Within r²SCAN, SrCuMnSe3 in P21/m is found to have a cell volume V of 272.4 Å³, a number of formula units Z of 2 and a volume per atom of 22.70 Å³.